First-principles data

Ba2Rh4Sn3Sb [P-4m2, tetragonal] was studied in r²SCAN, where its plasma frequency ωp equals 3.24 eV, its rms band velocity at the Fermi level equals 3.85 ×10⁵ m/s, its product of electrical resistivity ρ and carrier mean free path λ equals 20.3 ×10⁻¹⁶ Ω m², its smallest intraband plasma frequency equals 1.48 eV, its maximum plasma energy ħω_p equals 3.83 eV and its resistivity–mean free path product along the best axis equals 14.6 ×10⁻¹⁶ Ω m². Bi2SeS2 [R-3m, rhombohedral] was studied in strained cells' stresses (r2SCAN+D4), where its longitudinal modulus M passed to AMSET equals 57 GPa.